DFT results

Cu2GeSe3 (space group No. 143)
functional: DFT (PBE)
cell volume V (Z = 2): 272.4 Å³
volume per atom: 22.70 Å³

Pb2Hg2S3Se (space group No. 160)
functional: r²SCAN+rVV10
volume of the conventional unit cell (hexagonal axes, 24 atoms): 735.3 Å³
volume per atom: 30.64 Å³

Li2AgSn2 (space group No. 141)
functional: r2SCAN meta-GGA
unit cell volume (20 atoms): 420.6 Å³
volume per atom: 21.03 Å³

cubic Cu3N
functional: optB88-vdW
unit cell volume (4 atoms): 55.96 Å³
volume per atom: 13.99 Å³

YTaN3 (space group P21/c)
functional: r2SCAN meta-GGA
volume of the unit cell: 253.8 Å³
number of atoms in the cell: 20

Li5Ru4Rh6Si5 (space group No. 139)
functional: DFT (PBE)
volume of the unit cell: 487.2 Å³
number of formula units Z: 2
volume per atom: 12.18 Å³

Hf2ZrN (space group No. 65)
functional: HSE06 hybrid DFT
cell volume (Z = 2): 141.6 Å³
volume per atom: 17.70 Å³

KYCdO3 (space group Cmcm)
functional: r²SCAN+rVV10
unit cell volume: 438.0 Å³
number of formula units Z: 4